VWTiC3 [P3m1], -0.5% biaxial strain in the (10-10) plane
functional: PET-OMAD-S (machine-learned potential)
lowest zone-center optical phonon frequency (negative if imaginary): 107.2 1/cm

CuMgSr2 [P4mm]
functional: HSE06 hybrid DFT
lowest zone-center optical phonon frequency (negative if imaginary): 54.58 1/cm

AuRb2I [Cmcm]
functional: r2SCAN meta-GGA
lowest zone-center optical phonon frequency (negative if imaginary): 17.97 1/cm

Cu6AlRh [P4/mmm]
functional: PET-OMat-S (machine-learned potential)
lowest zone-center optical phonon frequency (negative if imaginary): 118.3 1/cm

NaBiZr2O6 [Imm2]
functional: DFT (PBEsol)
lowest zone-center optical phonon frequency (negative if imaginary): -33.75 1/cm
average electronic part of the relative permittivity: 5.556
isotropically averaged refractive index n(λ → ∞): 2.357

CsHF [C2/m]
functional: PBEsol+D4
lowest zone-center optical phonon frequency (negative if imaginary): 35.97 1/cm
average electronic part of the relative permittivity: 2.252
isotropically averaged refractive index n(λ → ∞): 1.501

CaBaBO3F [P-6]
functional: DFT (PBEsol)
lowest zone-center optical phonon frequency (negative if imaginary): 94.01 1/cm
average electronic part of the relative permittivity: 3.007
isotropically averaged refractive index n(λ → ∞): 1.734
Δn (n_e − n_o): -0.031

Sn2Si3Ge3 [Pm]
functional: DFT (PBEsol)
lowest zone-center optical phonon frequency (negative if imaginary): 41.18 1/cm

NaBeP [P-6m2]
functional: r2SCAN meta-GGA
lowest zone-center optical phonon frequency (negative if imaginary): 152.2 1/cm

V2Ti [Fd-3m]
functional: HSE06 hybrid DFT
lowest zone-center optical phonon frequency (negative if imaginary): -212.4 1/cm

calcium ferrite-type In2SrO4, +0.8% biaxial strain in the (001) plane
functional: r2SCAN meta-GGA
lowest zone-center optical phonon frequency (negative if imaginary): 69.20 1/cm
average electronic part of the relative permittivity: 4.204
isotropically averaged refractive index n(λ → ∞): 2.050

PbGe8Si3 [P3m1]
functional: GFN1-xTB (tight binding)
lowest zone-center optical phonon frequency (negative if imaginary): 20.11 1/cm

TlCu4Ca [F-43m]
functional: MACE-MPA-0 (machine-learned potential)
lowest zone-center optical phonon frequency (negative if imaginary): 74.93 1/cm

MoTa2AsP2 [Amm2]
functional: DFT (PBEsol)
lowest zone-center optical phonon frequency (negative if imaginary): 142.5 1/cm
total EPC strength λ: 0.251
electron mean free path (EMFP) at 300 K: 7.885 nm

antiperovskite SnSr3O, -0.8% uniaxial strain along [001]
functional: optPBE-vdW
lowest zone-center optical phonon frequency (negative if imaginary): 80.83 1/cm

GaCuTa4 [I422]
functional: HSE06 hybrid DFT
lowest zone-center optical phonon frequency (negative if imaginary): 59.27 1/cm

PtHfZr [P4/nmm], on the lattice of ZrTiPt
functional: r2SCAN meta-GGA
lowest zone-center optical phonon frequency (negative if imaginary): 84.83 1/cm

YAg2Ga2 [I4/mmm]
functional: PET-MAD-S 1.6 (machine-learned potential)
lowest zone-center optical phonon frequency (negative if imaginary): 84.53 1/cm

SnAg2GeBr6 [R3], -1.5% uniaxial strain along [0001]
functional: r2SCAN meta-GGA
lowest zone-center optical phonon frequency (negative if imaginary): 26.40 1/cm

InAgTe2O8 [C2/m], -1.5% biaxial strain in the (001) plane
functional: HSE06 hybrid DFT
lowest zone-center optical phonon frequency (negative if imaginary): 36.25 1/cm

NiCoLa2Se6 [R-3]
functional: r2SCAN meta-GGA
lowest zone-center optical phonon frequency (negative if imaginary): 43.67 1/cm

Ag2InGaSe2Te2 [C2], +3% biaxial strain in the (001) plane
functional: DFT (PBEsol)
lowest zone-center optical phonon frequency (negative if imaginary): 26.88 1/cm

YLaRbKTe4 [P2/m], +1.6% biaxial strain in the (001) plane, other dimensions held
functional: DFT (PBEsol)
lowest zone-center optical phonon frequency (negative if imaginary): 45.41 1/cm

HgInBr4 [P-1]
functional: MACE-MPA-0+D3(BJ) (machine-learned potential)
lowest zone-center optical phonon frequency (negative if imaginary): 20.73 1/cm